Calculations on SrPd2Al2 (I4/mmm) with PBEsol yield an enthalpy of formation of -0.72 eV atom⁻¹.